When ordered Sc0.75In0.25N (R-3m) is calculated with PET-OMat-S+D3(BJ) (machine-learned potential), the conventional cell volume (hexagonal axes, 24 atoms) is 278.2 Å³.
When Ag2AsK2PRb2 (Pm) is calculated with r2SCAN, the conventional cell volume is 244.3 Å³, the number of formula units Z is 1 and the volume per atom is 30.54 Å³.